Calculations on chalcopyrite ZnSiP2 (I-42d, #122) with r2SCAN meta-GGA yield a mean atomic volume of 18.9 Å³/atom.